First-principles data

DFT-r2SCAN run on TaMoB2 (Amm2) finished: cell volume = 86.00 Å³, number of formula units Z = 2, volume per atom = 10.75 Å³
DFT-r2SCAN run on Ruddlesden-Popper Ba2ZrO4 (I4/mmm) finished: cell volume (Z = 2) = 237.2 Å³
DFT-PBEsol run on alpha-MoSi2 (I4/mmm) finished: cell volume = 79.60 Å³, number of atoms in the cell = 6
DFT-PBE run on cubic Ba2O6SbV (Fm-3m) (remark: doubtful) finished: cell volume (Z = 4) = 591.8 Å³, volume per atom = 14.79 Å³
r2SCAN+SOC run on Tl2BC2 (I4/mmm) finished: cell volume (10 atoms) = 152.7 Å³
CHGNet 0.3.0 (machine-learned potential) run on Ge2STe (P4/mmm) finished: cell volume = 95.91 Å³, number of atoms in the cell = 4
DFT-r2SCAN run on hexagonal NiO3Sr (P63mc) finished: cell volume (10 atoms) = 119.7 Å³
MEAM (force field) run on monoclinic CoFeNi3 (Cm) finished: cell volume (10 atoms) = 112.3 Å³
DFT-r2SCAN run on InGaAl2N4 (R3m) finished: cell volume (hexagonal axes) = 285.7 Å³, number of atoms in the cell = 24
DFT-r2SCAN run on monoclinic Ir2O7Sr3 (P2/c) finished: cell volume (24 atoms) = 317.8 Å³
DFT-r2SCAN run on monoclinic O5Ta2 (C2/m) (remark: doubtful: two programs disagree under PBEsol) finished: cell volume (14 atoms) = 244.8 Å³
PET-OMat-S (machine-learned potential) run on triclinic AlZn3 (P-1) finished: cell volume (4 atoms) = 62.81 Å³
DFT-PBEsol run on hexagonal AsBe2K2Sb (P-6m2) finished: cell volume = 148.7 Å³, number of formula units Z = 1, volume per atom = 24.78 Å³
r2SCAN+rVV10 run on orthorhombic InLa2Se5Zn (Cmc21) finished: cell volume = 904.0 Å³, number of atoms in the cell = 36
DFT-PBEsol run on cubic CuGaRhTa (F-43m) finished: cell volume (Z = 4) = 227.1 Å³, volume per atom = 14.19 Å³
DFT (LDA) run on antifluorite Rb2Se (Fm-3m) finished: cell volume (12 atoms) = 473.4 Å³